First-principles data

tetragonal Sc₅Ru₄Pt in #123, (1 0 1) slab, 9.4 Å film by HSE06 => density of states within about 0.2 eV of the Fermi level 0.574 states/eV per atom